BaZr₀.₂Si₀.₈(PO₄)₂ (No. 12), random solid solution / DFT (r2SCAN) / mixing enthalpy ΔH_mix 11.7 meV atom⁻¹ / symmetric Margules parameter W 0.875 eV per shared site / mass density 3.93 g/cc / relative volume deviation from Vegard's law -0.1 %
Sn₀.₇₅₆Ge₀.₂₄₄ (No. 227), random solid solution / DFT (r2SCAN) / mixing enthalpy ΔH_mix 36.6 meV atom⁻¹ / symmetric Margules parameter W 0.198 eV per shared site / mass density 5.57 g/cc / relative volume deviation from Vegard's law 0.1 %
Sb1.25Y0.75S3 (Pnma), random alloy / r2SCAN+rVV10 / mixing enthalpy ΔH_mix 26.4 meV atom⁻¹ / symmetric Margules parameter W 0.282 eV per shared site / mass density 4.49 g/cc / relative volume deviation from Vegard's law -0.5 %
LiTa₀.₆₂₅Nb₀.₃₇₅O₃ (No. 161), random solid solution / DFT (r2SCAN) / mixing enthalpy ΔH_mix 1.1 meV atom⁻¹ / symmetric Margules parameter W 0.024 eV per shared site / mass density 6.40 g/cc / relative volume deviation from Vegard's law 0.0 %
Y₀.₇₅Lu₀.₂₅NiO₃ (No. 62), random solid solution / r2SCAN+U / mixing enthalpy ΔH_mix 3.8 meV atom⁻¹ / symmetric Margules parameter W 0.101 eV per shared site / net spin magnetic moment per atom 0.20 Bohr magnetons per atom / mass density 6.84 g/cc / relative volume deviation from Vegard's law 0.1 %
SrZr0.875Sn0.125O3 (Pnma), random alloy / DFT (r2SCAN) / mixing enthalpy ΔH_mix -3.4 meV atom⁻¹ / symmetric Margules parameter W -0.153 eV per shared site / mass density 5.54 g/cc / relative volume deviation from Vegard's law 0.0 %
CaAlGa₃O₇ (No. 15), random solid solution / DFT (r2SCAN) / mixing enthalpy ΔH_mix 2.5 meV atom⁻¹ / symmetric Margules parameter W 0.040 eV per shared site / mass density 4.06 g/cc / relative volume deviation from Vegard's law 0.0 %